Calculated properties

compound; symmetry; method; result
Ni; Fm-3m; WC; "unit cell volume 41.75 Å³; number of atoms in the cell 4"
Cd₃Se₂S; Pm; PET-OMAD-S (machine-learned potential); unit cell volume (12 atoms) 323.6 Å³
Mo₂Ir₂NiSi₄ (molybdenum iridium nickel silicide); P3m1; MACE-MPA-0 (machine-learned potential); "unit cell volume 140.9 Å³; number of atoms in the cell 9"
HgCdSTe; P4/mmm; MACE-MPA-0 (machine-learned potential); "unit cell volume (4 atoms) 102.3 Å³; volume per atom 25.57 Å³"
Ga₄SnS₇ (gallium tin sulfide); Pc; optB88-vdW; unit cell volume (Z = 2) 565.7 Å³
Sb2Te; P-3m1; r²SCAN+rVV10; unit cell volume (Z = 1) 90.30 Å³
ferrous metasilicate; Pmma; r²SCAN+rVV10; unit cell volume (10 atoms) 121.4 Å³
gold; Fm3̄m; DFT-LDA; "unit cell volume 67.19 Å³; number of atoms in the cell 4"